First-principles data

Calculations on L12 LuPt3 (Pm-3m) with DFT-r2SCAN yield a total magnetic moment per atom of 0.00 μ_B/atom.

With r2SCAN+U, we obtain for TaMnBa2O6 (No. 139) a total magnetic moment per atom of 0.00 μ_B/atom.

With DFT-r2SCAN, we obtain for Rh2Te (No. 139) a total magnetic moment per atom of 0.00 μ_B/atom.

Calculations on UAuRbTeSe2 (No. 63) with r2SCAN+rVV10 yield a total magnetic moment per atom of 0.00 μ_B/atom.

With DFT-r2SCAN, we obtain for K4Cu3F10 (I4/mmm) a total magnetic moment per atom of 0.18 μ_B/atom.

With DFT-r2SCAN, we obtain for Y16Zr15TiO56 (R-3m) a total magnetic moment per atom of 0.00 μ_B/atom.

Calculations on Cs3AuF8 (P63mc) with DFT-r2SCAN yield a total magnetic moment per atom of 0.00 μ_B/atom.

With DFT-r2SCAN, we obtain for Sr2Cu(SeO3)3 (P-1) a total magnetic moment per atom of 0.00 μ_B/atom.